{"formula": "CdGa4Bi4O", "sg": "R3m", "xc": "r2SCAN", "cell volume V (hexagonal axes, 30 atoms) [Å³]": 865.5, "volume per atom [Å³]": 28.85}
{"formula": "NaMn2AsS", "sg": "P4mm", "xc": "r2SCAN", "cell volume (Z = 1) [Å³]": 114.1}
{"formula": "ScTeCl", "sg": "Pmmn", "xc": "r2SCAN+rVV10", "volume of the unit cell (6 atoms) [Å³]": 171.6, "volume per atom [Å³]": 28.60}
{"formula": "La8Cu7NbO24", "sg": "Pm-3m", "xc": "r2SCAN+U", "unit-cell volume (40 atoms) [Å³]": 469.6}